DFT results

ReWV₂ (space group P4₂/mmc) was studied in DFT (r2SCAN), where its D_calc equals 13.51 g/cm^3, its energy above the convex hull of competing phases equals 140 meV atom⁻¹, its energy of cohesion equals 6.38 eV atom⁻¹ and its density of states at the Fermi energy equals 0.78 per eV per atom.
Within r2SCAN+rVV10, BiGaO3 (space group Cm) is found to have a D_calc of 8.46 g/cm^3, an energy above the convex hull of competing phases of 16 meV atom⁻¹ and an energy of cohesion of 4.53 eV atom⁻¹.
Within r2SCAN+rVV10, In₂O₃-Ga₂O₃ glass (46 mol% Ga₂O₃, balance In₂O₃) (remark: a learned potential made the glass) is found to have a material density of 6.261 g/cm^3, an E of 116.139 GPa, a mean cation coordination number of 5.192, an average nearest-neighbor bond length of 2.051 Å and a formation energy of -1.887 eV atom⁻¹.
ScTeI₇ (space group P3m1) was studied in r2SCAN+rVV10, where its D_calc equals 3.94 g/cm^3, its energy above the convex hull of competing phases equals 139 meV atom⁻¹ and its energy of cohesion equals 2.45 eV atom⁻¹.
Within r2SCAN+rVV10, In₂O₃–SnO₂–ZnO–ZrO₂ glass (19 mol% In₂O₃, 33.3 mol% SnO₂, 23.8 mol% ZnO, 23.8 mol% ZrO₂) (remark: a learned potential made the glass) is found to have a material density of 6.31 g/cm^3.
Within r2SCAN+U, MgCo2O4 (space group Fd-3m) is found to have a D_calc of 5.18 g/cm^3 and an energy above the convex hull of competing phases of -17 meV atom⁻¹.
Sb5Se5S2 (space group C2/m) was studied in r2SCAN+rVV10 (remark: elastically unstable), where its D_calc equals 5.47 g/cm^3.
Within DFT (r2SCAN), amorphous Ti30Mg28Zr23N19 (remark: a learned potential made the glass; some cells are partly ordered) is found to have a material density of 4.21 g/cm^3.
Within DFT (r2SCAN), W35C37 (space group Amm2) is found to have a D_calc of 15.21 g/cm^3, an energy above the convex hull of competing phases of 107 meV atom⁻¹, an energy of cohesion of 7.85 eV atom⁻¹ and a density of states at the Fermi energy of 0.10 per eV per atom.
CdZnRb₂As₂ (space group P4̄m2) was studied in hybrid DFT (HSE06), where its D_calc equals 4.882 g/cm^3, its average nearest-neighbor distance equals 2.976 Å, its unit cell dimension a equals 4.522 Å, its length of lattice vector c equals 8.295 Å and its mean bond length between the Rb site and its 18 nearest neighbours equals 3.957 Å.
PtGeO₃ (space group R3̄) was studied in DFT (r2SCAN), where its D_calc equals 5.73 g/cm^3, its energy above the convex hull of competing phases equals 190 meV atom⁻¹ and its energy of cohesion equals 4.72 eV atom⁻¹.
Co₆₄B₂₇P₉ glass was studied in DFT (r2SCAN) (remark: a learned potential made the glass), where its material density equals 7.73 g/cm^3.
Within DFT (r2SCAN), Hf₂Ge (space group I4/mcm) is found to have a D_calc of 12.43 g/cm^3, an energy above the convex hull of competing phases of -54 meV atom⁻¹, an energy of cohesion of 6.31 eV atom⁻¹ and a density of states at the Fermi energy of 0.37 per eV per atom.
LiCrO2 (space group P2/c) was studied in DFT (PBEsol), where its D_calc equals 4.459 g/cm^3, its average nearest-neighbor distance equals 1.965 Å, its unit cell dimension a equals 2.840 Å, its unit-cell parameter b equals 6.026 Å, its length of lattice vector c equals 4.819 Å and its lattice parameter β (conventional cell) equals 124.8 degrees.
Within DFT (r2SCAN), PtHf₄Si₅ (space group Pmmn) is found to have a D_calc of 10.73 g/cm^3, an energy above the convex hull of competing phases of 43 meV atom⁻¹, an energy of cohesion of 6.27 eV atom⁻¹ and a density of states at the Fermi energy of 0.26 per eV per atom.
Ag2PdF6 (space group P42/mnm) was studied in DFT (r2SCAN), where its D_calc equals 5.37 g/cm^3.
Within r2SCAN+rVV10, Cu₂AgAsTe₄ (space group I4̄2m) is found to have a D_calc of 6.18 g/cm^3, an energy above the convex hull of competing phases of 30 meV atom⁻¹, an energy of cohesion of 3.09 eV atom⁻¹ and a density of states at the Fermi energy of 0.15 per eV per atom.
Within r2SCAN+U, VKO₂ (space group C2/m) is found to have a D_calc of 4.10 g/cm^3 and an energy above the convex hull of competing phases of 34 meV atom⁻¹.
Within rev-vdW-DF2, rucklidgeite (Bi₂PbTe₄) is found to have a D_calc of 7.78 g/cm^3 and an energy above the convex hull of competing phases of -3 meV atom⁻¹. As measured, it has a density of 7.93 g/cm³ (trigonal, X-ray density).
Na₃KSiO₄ (space group P1̄) was studied in DFT (r2SCAN), where its D_calc equals 2.72 g/cm^3, its energy above the convex hull of competing phases equals 1 meV atom⁻¹ and its energy of cohesion equals 4.50 eV atom⁻¹.
Within DFT (r2SCAN), Sb₃S₂ (space group R3̄m) is found to have a D_calc of 5.406 g/cm^3, an average nearest-neighbor distance of 2.793 Å, a unit cell dimension a of 4.031 Å, a length of lattice vector c of 28.12 Å and a mean bond length between the S site and its 6 nearest neighbours of 3.047 Å.
Within DFT (r2SCAN), Sn₂NiCu₅ (space group I4/mmm) is found to have a D_calc of 9.294 g/cm^3, an average nearest-neighbor distance of 2.662 Å, a unit cell dimension a of 5.323 Å, a length of lattice vector c of 7.740 Å, a mean Ni–neighbor distance (12 nearest neighbors) of 2.687 Å and a mean Cu–neighbor distance (12 nearest neighbors) of 2.687 Å.
Se₆₆Ge₂₀Sb₁₄ glass was studied in r2SCAN+rVV10 (remark: a learned potential made the glass), where its material density equals 4.49 g/cm^3.
MoCu3S4 (space group P-42m) was studied in DFT (r2SCAN), where its D_calc equals 4.550 g/cm^3 and its average nearest-neighbor distance equals 2.296 Å.